Simulation summary

Q: What does DFT-PBEsol give for Be2STe3Zn2 [Pmm2] (pressure: 2 GPa)?
A: The strong-absorption onset (α = 10 μm⁻¹) is 2.898 eV, the reflectance R at λ = 589 nm is 28.03 %, the refractive index at a wavelength of 589 nm is 3.249, the Im(ñ) at 589 nm is 0.068, the refractive index at a wavelength of 193 nm is 1.683 and the Im(ñ) at 193 nm is 2.720.

Q: What does DFT-HSE06 give for Ag2Br9CaCs3 [P-3m1]?
A: The computed band gap is 0.00 eV.

Task: estimate the DFT-r2SCAN result for F8PbSr2 [Cm].
Answer: distance to the convex hull 33 meV per atom, cohesive energy 4.50 eV atom⁻¹, mass density 5.91 g/cm³ and ΔHf (incl. SOC) -3.248 eV atom⁻¹

Q: What does r²SCAN+rVV10 with HSE06 band edges give for GaAs(110) [F-43m] deposited on LaGaO3(100) [Pnma]?
A: The valence-band edge of GaAs above that of LaGaO3 is 3.96 eV and the conduction-band edge of GaAs above that of LaGaO3 is -0.24 eV.

Q: What does EV93 give for AlSb (aluminium antimonide) [P42/mnm]?
A: The median ħω of optical transitions is 3.761 eV.

Task: estimate the DFT-r2SCAN result for RhVO4 (rhodium orthovanadate) [Pnc2].
Answer: energy separation between the two highest valence bands 0.90 eV

Task: estimate the DFT-r2SCAN result for CoSnY [Pnma].
Answer: average Bader volume per Y atom 16.5 Å³, average Bader volume per Co atom 18.3 Å³ and average Bader volume per Sn atom 28.5 Å³

Task: estimate the DFT-r2SCAN result for Ba2CoNPt [P4/mmm].
Answer: worst-axis resistivity scaling figure of merit ρ0 × λ 163 ×10⁻¹⁶ Ω m²

Task: estimate the r²SCAN with spin–orbit coupling result for hole transport in ABW-type LiZnPO4·H2O (remark: The holes are so heavy that they may hop rather than move in bands, which the calculation assumes).
Answer: peak relaxation-time-normalized power factor at 300 K 7.2 ×10¹⁰ W/(m K² s), peak relaxation-time-normalized power factor at 600 K 6.6 ×10¹⁰ W/(m K² s) and peak relaxation-time-normalized power factor at 900 K 6.7 ×10¹⁰ W/(m K² s)

Task: estimate the DFT-r2SCAN result for CsAuHg [Pmma].
Answer: ΔEf -0.30 eV atom⁻¹

Task: estimate the DFT-r2SCAN result for BiCuPd2 [Fm-3m].
Answer: Pd 4d contribution to N(EF) in states per eV per Pd atom 0.25, Cu 3d contribution to N(EF) in states per eV per Cu atom 0.10, Bi 6s contribution to N(EF) in states per eV per Bi atom 0.048 and Bi 6p contribution to N(EF) in states per eV per Bi atom 0.46

Task: estimate the DFT-r2SCAN result for LiPt6W [P4/mmm].
Answer: computed band-gap energy (incl. SOC) 0.00 eV